Calculated properties

Q: What does DFT (r2SCAN) give for orthorhombic Zn2RhO4 (space group Imma, orthorhombic)?
A: The volume of the unit cell is 304.4 Å³ and the number of atoms in the cell is 28.

Task: estimate the DFT-PBEsol result for rhombohedral In6GaSbAs6 (space group R3m, rhombohedral).
Answer: volume of the unit cell (hexagonal axes) 1186 Å³ and number of atoms in the cell 42

Task: estimate the DFT-PBEsol result for rhombohedral Sr2NaO2Br (space group R-3m, rhombohedral).
Answer: volume of the unit cell (hexagonal axes) 415.7 Å³ and number of atoms in the cell 18

Q: What does r2SCAN+rVV10 give for monoclinic C9H11FN2O5 (space group P21, monoclinic)?
A: The volume of the unit cell (56 atoms) is 482.2 Å³.

Q: What does DFT (r2SCAN) give for CaB2GeO6 (space group R-3)?
A: The volume of the unit cell (hexagonal axes) is 301.6 Å³ and the number of formula units Z is 3.

Task: estimate the DFT-PBE result for Pb2STe (space group R-3m).
Answer: volume of the unit cell (hexagonal axes) 376.6 Å³ and number of formula units Z 3

Q: What does DFT (LDA) give for Y2Ir3Cu (space group R-3m)?
A: The volume of the unit cell (hexagonal axes) is 299.4 Å³, the number of formula units Z is 3 and the volume per atom is 16.63 Å³.

Task: estimate the r2SCAN+U result for triclinic Cu4ZnTa2SbO12 (space group P1, triclinic).
Answer: volume of the unit cell (Z = 1) 217.2 Å³

Q: What does DFT (r2SCAN) give for orthorhombic ordered Cd0.75Zn0.25O (space group Pmn21, orthorhombic)?
A: The volume of the unit cell (16 atoms) is 240.3 Å³ and the volume per atom is 15.02 Å³.

Task: estimate the DFT (r2SCAN) result for rhombohedral MgCu3S2Se2 (space group R3m, rhombohedral).
Answer: volume of the unit cell (hexagonal axes, Z = 3) 477.9 Å³

Q: What does PET-OMat-S (machine-learned potential) give for Hg4SSe3 (space group R-3m)?
A: The volume of the unit cell (hexagonal axes) is 570.6 Å³, the number of atoms in the cell is 24 and the volume per atom is 23.77 Å³.

Task: estimate the DFT-PBEsol result for hexagonal Au5In (space group P-62m, hexagonal).
Answer: volume of the unit cell 106.4 Å³ and number of formula units Z 1

Q: What does DFT-PBEsol give for γ-TaNO?
A: The volume of the unit cell is 322.2 Å³, the number of formula units Z is 8 and the volume per atom is 13.43 Å³.

Task: estimate the DFT (r2SCAN) result for trigonal TiSi3C4 (space group P3m1, trigonal).
Answer: volume of the unit cell (8 atoms) 88.03 Å³

Task: estimate the vdW-DF2 result for cubic Cd6ZrO8 (space group Fm-3m, cubic).
Answer: volume of the unit cell (Z = 4) 919.9 Å³

Task: estimate the HSE06+D3 result for 1T-HfS2 (space group P-3m1, trigonal).
Answer: volume of the unit cell (Z = 1) 68.20 Å³

Q: What does DFT (r2SCAN) give for trigonal MnCo4Ni (space group P-3m1, trigonal)?
A: The volume of the unit cell is 67.92 Å³ and the number of atoms in the cell is 6.

Task: estimate the PET-OMAD-S (machine-learned potential) result for Ru3Ir (space group Pm-3m).
Answer: volume of the unit cell (Z = 1) 54.08 Å³ and volume per atom 13.52 Å³

Task: estimate the rev-vdW-DF2 result for V2Cu (space group Fmmm).
Answer: volume of the unit cell (Z = 4) 151.9 Å³ and volume per atom 12.66 Å³

Q: What does DFT-PBE give for rhombohedral ordered CoGa0.6Al0.4 (space group R-3m, rhombohedral)?
A: The volume of the unit cell (hexagonal axes) is 354.1 Å³ and the number of atoms in the cell is 30.

Q: What does DFT (r2SCAN) give for monoclinic InGa2As2Sb (space group Cm, monoclinic)?
A: The volume of the unit cell (Z = 4) is 642.1 Å³ and the volume per atom is 26.75 Å³.

Task: estimate the CHGNet 0.3.0 (machine-learned potential) result for tetragonal VO2 (space group I41/amd, tetragonal).
Answer: volume of the unit cell 137.3 Å³, number of formula units Z 4 and volume per atom 11.44 Å³

Q: What does PET-OMat-S (machine-learned potential) give for Fe4GeSi3 (space group R3)?
A: The volume of the unit cell (hexagonal axes) is 272.9 Å³ and the number of formula units Z is 3.

Q: What does DFT-PBEsol give for tetragonal CaAg2In (space group I4/mmm, tetragonal)?
A: The volume of the unit cell is 166.1 Å³ and the number of atoms in the cell is 8.